| Compound | Symmetry | Functional | Result |
|---|---|---|---|
| ScSeAt | No. 59 | r2SCAN+rVV10 | electron mass within layers 1.4 m_e; electron density of states mass 3.6 m_e; effective density of conduction states at 300 K 1.7e+20 per cm³; distance to the next conduction band 0.00 eV; hole mass 0.37 m_e; hole mass within layers 0.28 m_e |
| TiBrCl | Pmn21 | r2SCAN+U+rVV10 | electron mass within layers 4.1 m_e; electron density of states mass 7.4 m_e; effective density of conduction states at 300 K 5e+20 per cm³; distance to the next conduction band of its spin 0.00 eV; hole mass 13 m_e; hole mass within layers 8.4 m_e |
| NH4B11O16(OH)2 | C2/c | r2SCAN+rVV10 | electron mass within layers 0.62 m_e; electron density of states mass 0.62 m_e; effective density of conduction states at 300 K 1.2e+19 per cm³; distance to the next conduction band 0.70 eV; hole mass 9.1 m_e; hole mass within layers 26 m_e |
| PtTiS₄ | No. 12 | r2SCAN+rVV10 | electron mass within layers 0.38 m_e; electron density of states mass 1.7 m_e; effective density of conduction states at 300 K 5.7e+19 per cm³; distance to the next conduction band 0.80 eV; hole mass 0.86 m_e; hole mass within layers 1.6 m_e |
| LiCoBr3 | Ama2 | r2SCAN+U+rVV10 | electron mass within layers 7.3 m_e; electron density of states mass 8.6 m_e; effective density of conduction states at 300 K 6.3e+20 per cm³; distance to the next conduction band of its spin 0.00 eV; hole mass 2.3 m_e; hole mass within layers 1.6 m_e |
| ScVO₂Cl₂ | No. 25 | r2SCAN+U+rVV10 | electron mass within layers 2.3 m_e; electron density of states mass 5.1 m_e; effective density of conduction states at 300 K 2.9e+20 per cm³; distance to the next conduction band of its spin 0.92 eV; hole mass 5.7 m_e; hole mass within layers 3.9 m_e |
| LiHAt | No. 12 | r2SCAN+rVV10 | electron mass within layers 0.38 m_e; electron density of states mass 0.88 m_e; effective density of conduction states at 300 K 2.1e+19 per cm³; distance to the next conduction band 0.58 eV; hole mass 2.8 m_e; hole mass within layers 2.0 m_e |
| AuPuBr₄ | No. 15 | r2SCAN+rVV10 | electron mass within layers 39 m_e; electron density of states mass 18 m_e; effective density of conduction states at 300 K 1.8e+21 per cm³; distance to the next conduction band of its spin 0.00 eV; hole density of states mass 29 m_e; effective density of valence states at 300 K 3.8e+21 per cm³ |
| Na3BiO(OH)4·2H2O | P-1 | r2SCAN+rVV10 | electron mass within layers 1.7 m_e; electron density of states mass 2.9 m_e; effective density of conduction states at 300 K 1.2e+20 per cm³; distance to the next conduction band 0.27 eV; hole mass 11 m_e; hole mass within layers 8.2 m_e |